When InTlS2-III (space group P63/mmc) is calculated with PBEsol, the unit cell volume is 186.7 Å³, the number of formula units Z is 2 and the volume per atom is 23.33 Å³. When trigonal CInSbZr2 (space group P3m1) is calculated with r2SCAN, the volume of the unit cell is 110.1 Å³ and the number of formula units Z is 1. We ran PBEsol on tetragonal Al5LaSr4 (space group P4/mmm) and found that its unit cell volume (Z = 1) is 287.8 Å³. When monoclinic Cr2NaO5 (space group C2/c) is calculated with r2SCAN, the cell volume (Z = 4) is 369.3 Å³ and the volume per atom is 11.54 Å³. We ran r²SCAN+U+rVV10 on orthorhombic F4SW (space group Pca2_1) and found that its cell volume V is 829.4 Å³, its number of formula units Z is 8 and its volume per atom is 17.28 Å³. We ran HSE06 on orthorhombic CSi7 (space group Pmm2) and found that its cell volume is 137.6 Å³, its number of formula units Z is 1 and its volume per atom is 17.20 Å³. We ran MACE-MPA-0 (a learned potential that was trained on PBE), at its own relaxed structure and not DFT's on alpha-BeH2 (space group Ibam) and found that its volume of the unit cell is 282.2 Å³, its number of atoms in the cell is 36 and its volume per atom is 7.840 Å³. When orthorhombic AsBaBiZn2 (space group Pnma) is calculated with r²SCAN+D3, the conventional cell volume is 517.4 Å³ and the number of atoms in the cell is 20.